* NaHS [P21/m, monoclinic]: PET-MAD-S 1.6+D3(BJ) (machine-learned potential) unit cell volume 98.48 Å³, number of atoms in the cell 6, volume per atom 16.41 Å³
* RbMn4AsSe3 [I4mm, tetragonal]: r2SCAN+rVV10 volume of the unit cell 427.5 Å³, number of formula units Z 2